Computed values

With DFT (r2SCAN), we obtain for C6Co78Mo5Ta11 glass (remark: a learned potential made the glass; this method failed its lab check) a lattice thermal conductivity at 300 K of 0.74 W m-1 K-1.
With DFT (r2SCAN), we obtain for Co0.75Y0.25 glass (remark: a learned potential made the glass; this method failed its lab check) a lattice thermal conductivity at 300 K of 0.63 W m-1 K-1.